Computed values

* Hf2ZrC3 in P-3m1, no. 164: r²SCAN real part of the relative permittivity at 633 nm 3.1, ε″(633 nm) 15
* TiNbIrPt in Pmmm: r²SCAN σ_abs/V for a small spherical nanoparticle in water at λ = 400–700 nm 11 μm²/μm³, σ_abs/V for a small spherical nanoparticle in water at λ = 700–1350 nm 5.7 μm²/μm³
* SnTeS4 in C2/m, no. 12: LDA average volume per atom 22.3 Å³ per atom
* FePSe in P21/c, no. 14, (100) surface plane, Se-terminated, with Fe beneath: r²SCAN E_surf 0.56 J/m2
* double perovskite Sr2SmBiO6: r²SCAN ΔE(VB1–VB2) 0.00 eV
* MgFePt2 in P4/mmm, no. 123: PBEsol+DMFT largest long-lived d-shell local moment in the paramagnetic state 2.798 μB, largest instantaneous d-electron local moment 2.951 μB
* Sr(NH3)2Br2 in C2/m, no. 12: r²SCAN+rVV10 E_above_hull 0.0 meV/atom, atomization energy per atom 3.54 eV atom⁻¹, D_calc 2.53 g/cm^3
* Ge(SeO3)2 in P21/c, no. 14, electrons in the conduction band: r²SCAN + SOC Seebeck coefficient S at T = 600 K and doping concentration 1e+18 cm⁻³ -593 μV K⁻¹, Seebeck coefficient S at T = 600 K and doping concentration 1e+19 cm⁻³ -395 μV K⁻¹, Seebeck coefficient S at T = 600 K and doping concentration 1e+20 cm⁻³ -206 μV K⁻¹, Seebeck coefficient S at T = 600 K and doping concentration 1e+21 cm⁻³ -76 μV K⁻¹
* Ca2Pd3Al9 in Cmcm, no. 63: r²SCAN electric field gradient Vzz at Ca -0.11 ×10²¹ V/m², ηQ(Ca) 0.04, Ca quadrupolar coupling magnitude 0.111 MHz, highest nuclear quadrupole resonance frequency of calcium 0.024 MHz
* FeNp2N3 in Immm: r²SCAN N(EF) including spin-orbit coupling 0.71 per eV per atom
* orthorhombic calcium zirconium oxide in Pnma, no. 62, V_O, direct coordinates 0.46 0.25 0.61, Wyckoff symbol 4c: HSE (remark: further charges may be stable) PL band width W(300 K) for hole capture by the +1 state 0.64 eV
* Dy2Te4SO14 in P-1: r²SCAN C45 -1.2 GPa, C46 2.4 GPa, C56 -0.2 GPa
* YCuOS in P4/nmm, no. 129: DD-RSH-CAM calculated band gap 3.36 eV
* Mg8Ir2Sn in Immm, no. 71: r²SCAN (ρλ)_max (worst transport axis) 35.1 ×10⁻¹⁶ Ω m²
* GaCoF6 in R-3, no. 148, pressurized to 2.5 GPa: PBEsol+DMFT largest long-lived d-shell local moment in the paramagnetic state 3.816 μB, largest instantaneous d-electron local moment 3.837 μB
* Sr2Zn2O2SeS in P3m1, no. 156, N_S: r²SCAN with HSE06 band edges (remark: further charges may be stable) emission linewidth at room temperature for electron capture by the 0 charge state 0.53 eV
* amorphous Hf0.52Ti0.48O2: r²SCAN+rVV10 (remark: a learned potential made the glass) material density 7.00 g/cm^3
* Ga5As2Sb3 in R3m, no. 160: r²SCAN average volume per atom 26.4 Å³ per atom
* LaPt3As in I4mm, no. 107: r²SCAN imaginary part of the dielectric constant due to interband transitions at 3 eV 14, imaginary part of the dielectric constant due to interband transitions at 5 eV 8.6
* BeSiB2P4 in I-4, no. 82, (116) surface plane: r²SCAN (remark: may be polar) E_surf 1.59 J/m2
* CaMnAs2 in P4/nmm, no. 129: r²SCAN + SOC magnetocrystalline anisotropy constant 0.34 MJ/m³, MAE 0.18 meV per magnetic atom
* Sc2CF2 in P-3m1, no. 164: HISS+SOC calculated lowest direct bandgap 2.865 eV
* niobium monoarsenide in I41md, no. 109, -2.4% (100) biaxial strain: HISS+SOC E(ε) − E(0) 20.07 meV/atom, average of the two in-plane principal stresses (tension taken as positive) -7.978 GPa
* AgGa3As2Se2 in P-4m2: HSE06 + SOC S (undoped, 600 K) -574 μV K⁻¹, S (undoped, 900 K) -390 μV K⁻¹
* ThSe2Cl2 in C2/m, no. 12, -3% (001) biaxial strain: rVV10 lowest optical phonon frequency at Γ (imaginary shown as negative) 36.92 cm^-1
* CsSrBi in P4/nmm, no. 129, pressurized to 1 GPa: PBEsol+D3(BJ) mh* (harmonic average over directions) 0.684 m_0
* BaCaMgSbAs in Cmc21, no. 36, (010) surface plane, Ba-terminated, with Sb beneath: r²SCAN+rVV10 E_surf 0.72 J/m2
* MgVO3 in Cmcm, +1.6% biaxial strain in the (100) plane, other dimensions held: PET-OMat-S (machine-learned potential) E(ε) − E(0) 6.143 meV/atom, average of the two in-plane principal stresses (tension taken as positive) 4.095 GPa
* Ti2Pt2AlSb in I-42d, no. 122, (101) surface plane, Pt-terminated, with TiSb beneath, from the bulk band edges: HSE VBM depth below vacuum 4.78 eV
* amorphous Hf0.56La0.44OxNy (N/(N+O) = 0.24): r²SCAN+rVV10 (remark: a learned potential made the glass) material density 8.00 g/cm^3
* Pt2Si (101) on top of MnTe (0001): r²SCAN+rVV10 (remark: this method failed a lab check: work of separation) work per unit area to separate the interface into two free surfaces 1.13 J/m2
* Ti2WFe5B2 in P4/mbm: r²SCAN total magnetic moment per atom 0.00 μ_B/atom